Calculated properties

- InScO₃ (P3m1): DFT-PBEsol static dielectric constant κ 24.3